Calculated properties

With PET-MAD, harmonic, on a structure that the potential relaxed and DFT didn't, we obtain for AlTi3N5 (space group C2/m, No. 12) an ω_upper/ω_lower of the lowest phonon gap (MLIP, 1 if none) of 1.02, a MLIP zero-point energy E_ZPE of 80.1 meV atom⁻¹ and a vibrational contribution to the entropy at T = 298 K (ML potential) of 128.7 J/(mol K).
Calculations on YSi5 (space group P2/m) with PET-MAD, harmonic, on a structure that the potential relaxed and DFT didn't yield an ω_upper/ω_lower of the lowest phonon gap (MLIP, 1 if none) of 1, a MLIP zero-point energy E_ZPE of 52.2 meV atom⁻¹ and a vibrational contribution to the entropy at T = 298 K (ML potential) of 138.0 J/(mol K).
With PET-MAD, harmonic, on a structure that the potential relaxed and DFT didn't, we obtain for Sc2MoO5 (space group C2/m) an ω_upper/ω_lower of the lowest phonon gap (MLIP, 1 if none) of 1, a MLIP zero-point energy E_ZPE of 66.6 meV atom⁻¹ and a vibrational contribution to the entropy at T = 298 K (ML potential) of 137.6 J/(mol K).
With a learned potential, harmonic, on a structure that the potential relaxed and DFT didn't, we obtain for CaSiP2 (space group P4_12_12, No. 92) an ω_upper/ω_lower of the lowest phonon gap (MLIP, 1 if none) of 1.1, a MLIP zero-point energy E_ZPE of 49.5 meV atom⁻¹ and a vibrational contribution to the entropy at T = 298 K (ML potential) of 98.0 J/(mol K).
Calculations on ZrSnSiO6 (space group C2/m, No. 12) with PET-MAD, harmonic, on a structure that the potential relaxed and DFT didn't yield an ω_upper/ω_lower of the lowest phonon gap (MLIP, 1 if none) of 1.02, a MLIP zero-point energy E_ZPE of 81.4 meV atom⁻¹ and a vibrational contribution to the entropy at T = 298 K (ML potential) of 141.3 J/(mol K).
With a learned potential, harmonic, on a structure that the potential relaxed and DFT didn't, we obtain for Y11Ga20CrO48 (space group C2, No. 5) an ω_upper/ω_lower of the lowest phonon gap (MLIP, 1 if none) of 1.02, a MLIP zero-point energy E_ZPE of 70.3 meV atom⁻¹ and a vibrational contribution to the entropy at T = 298 K (ML potential) of 1408 J/(mol K).
With a learned potential, harmonic, on a structure that the potential relaxed and DFT didn't, we obtain for Nb5TcNi2B6 (space group Amm2, No. 38) (element: Tc) an ω_upper/ω_lower of the lowest phonon gap (MLIP, 1 if none) of 1.4, a MLIP zero-point energy E_ZPE of 67.0 meV atom⁻¹, a vibrational contribution to the entropy at T = 298 K (ML potential) of 246 J/(mol K), a MLIP-predicted mean technetium phonon frequency of 181 1/cm and an rms displacement of Tc along one axis at 298 K from a machine-learned potential of 0.059 Å.
With PET-MAD, harmonic, on a structure that the potential relaxed and DFT didn't, we obtain for Ni3Ga2Ge (space group P-6m2) an ω_upper/ω_lower of the lowest phonon gap (MLIP, 1 if none) of 1, a MLIP zero-point energy E_ZPE of 32.2 meV atom⁻¹ and a vibrational contribution to the entropy at T = 298 K (ML potential) of 194.4 J/(mol K).